{"compound": "Cu2IrSr", "space_group": "No. 166", "method": "r²SCAN", "interband ε_2 averaged over 800–2500 nm": 21}
{"compound": "film of HfRu (100) (Pm-3m) on NiSi3P4 (100) (I-42m)", "method": "r²SCAN+rVV10", "remark": "this method failed a lab check: work of separation", "ideal work of separation [J m⁻²]": 3.66}
{"compound": "tantalum oxide phosphate", "space_group": "No. 85", "method": "r²SCAN shifted to the HSE06 gap", "zero-frequency electronic refractive index": 1.88, "high-frequency dielectric constant": 3.54, "refractive index at 589 nm": 1.91, "long-wavelength birefringence": 0.108, "birefringence Δn at 589 nm": 0.117, "Abbe number": 39}
{"compound": "VCu2LiSe4", "space_group": "No. 111", "method": "r²SCAN shifted to the HSE06 gap", "real part of the refractive index at 589 nm with the electric field perpendicular to c": 3.12, "refractive index n_c at 589 nm": 2.65}